Calculated properties

Hf3MoN4 (Pmm2) by PET-OMAD-S (machine-learned potential) -> unit cell volume (Z = 1) 87.39 Å³, volume per atom 10.92 Å³
orthorhombic CaVO3 by r²SCAN -> unit cell volume (Z = 4) 214.3 Å³
magnesium lanthanum oxide (MgLa2O4) (I4/mmm, no. 139) by r²SCAN -> unit cell volume (Z = 2) 189.3 Å³
Hf2CAs (P63/mmc, no. 194) by r²SCAN -> unit cell volume 126.5 Å³, number of formula units Z 2
Be2SiON2 (Pmc21) by r²SCAN -> unit cell volume 565.9 Å³, number of atoms in the cell 72, volume per atom 7.860 Å³
hafnium germanide (HfGe) (Fm-3m, no. 225) by r2SCAN-L -> unit cell volume (Z = 4) 159.3 Å³, volume per atom 19.91 Å³
Eu2O2Se (P-3m1, no. 164) by PBEsol -> unit cell volume (5 atoms) 89.79 Å³
gallium aluminum nitride (GaAl2N3) (Immm, no. 71) by PBE -> unit cell volume (Z = 2) 106.5 Å³
palladium sulfide (Pd4S) (P-421c, no. 114) by SevenNet-l3i5 (machine-learned potential) -> unit cell volume (10 atoms) 153.2 Å³
intermetallic FeRh2Ag (P4/mmm, no. 123) by PBEsol (remark: not the ground state) -> unit cell volume (4 atoms) 54.35 Å³
tin scandium selenide (SnSc4Se7) (P-3m1, no. 164) by rVV10 -> unit cell volume (Z = 1) 304.7 Å³
CsAsO2 (C2/m, no. 12) by r2SCAN+rVV10 -> unit cell volume 393.9 Å³, number of atoms in the cell 16
CoPdPt2Ni4Ge2Si2 (I4mm) by LDA -> unit cell volume 295.7 Å³, number of atoms in the cell 24
Al8PAs6Sb (R3m) by PET-OMat-S (machine-learned potential) -> unit cell volume (hexagonal axes) 1150 Å³, number of formula units Z 3
Ra2YbBiO6 (Fm-3m) by r²SCAN -> unit cell volume (40 atoms) 643.2 Å³
intermetallic AgSn4 (P-6m2, no. 187) by LDA -> unit cell volume 238.3 Å³, number of formula units Z 2
In3AlSbAs3 (Pmm2, no. 25) by PBEsol -> unit cell volume 226.6 Å³, number of formula units Z 1
intermetallic CuSc (Cmcm, no. 63) by PET-OMAD-S (machine-learned potential) -> unit cell volume 136.2 Å³, number of atoms in the cell 8, volume per atom 17.03 Å³
Cd2SSe (P3m1, no. 156) by PET-MAD-S 1.6 (machine-learned potential) -> unit cell volume 216.2 Å³, number of formula units Z 2
intermetallic Ni3Al (Cmmm, no. 65) by LDA -> unit cell volume (8 atoms) 84.81 Å³
Zn2AsI (P3m1, no. 156) by PET-MAD-S 1.6 (machine-learned potential) -> unit cell volume 110.4 Å³, number of atoms in the cell 4
ZnCd4S2Te3 (Cm, no. 8) by PET-OMat-S (machine-learned potential) -> unit cell volume 608.3 Å³, number of formula units Z 2
Pt2Sc2O7 (Fd-3m) by r²SCAN -> unit cell volume 958.3 Å³, number of formula units Z 8
Mg3Cd3Se5Te (P3m1) by vdW-DF3-opt1 -> unit cell volume 339.7 Å³, number of formula units Z 1
intermetallic DyHg3 (P63/mmc, no. 194) by r²SCAN -> unit cell volume 185.3 Å³, number of atoms in the cell 8, volume per atom 23.16 Å³
niobium molybdenum nitride (NbMoN) (P4/nmm, no. 129) by PBEsol -> unit cell volume 73.05 Å³, number of formula units Z 2
intermetallic Mo2Ru3Ag3 (Amm2, no. 38) by PBEsol -> unit cell volume (16 atoms) 239.7 Å³
barium copper silicide (BaCu2Si) (P63/mmc, no. 194) by r²SCAN -> unit cell volume 169.8 Å³, number of atoms in the cell 8
intermetallic Ag3Zn3Sn2 (Pm, no. 6) by MACE-MPA-0 (machine-learned potential) -> unit cell volume (8 atoms) 156.9 Å³, volume per atom 19.62 Å³
L12 TaIr3 by SCAN -> unit cell volume 57.12 Å³, number of atoms in the cell 4, volume per atom 14.28 Å³
CoAg2Cu3Sn6 (P3m1) by PET-OMat-S (machine-learned potential) -> unit cell volume (Z = 1) 245.4 Å³
indium titanium oxide (In2TiO5) (Cmcm, no. 63) by PBEsol -> unit cell volume (Z = 4) 426.2 Å³, volume per atom 13.32 Å³